Simulation summary

1. Rb2S (Pnma): HSE06 calculated least direct gap 3.12 eV, calculated band gap with spin-orbit coupling 3.12 eV
2. AsF3 (R3m): r²SCAN+rVV10 formation energy -2.26 eV/atom